tetragonal Si4C3Ge (space group P-4m2) / PET-OMAD-S (machine-learned potential) / unit cell volume: 99.21 Å³ / number of formula units Z: 1
LiAlGeO4 (space group I-4) / r2SCAN / unit cell volume (14 atoms): 169.5 Å³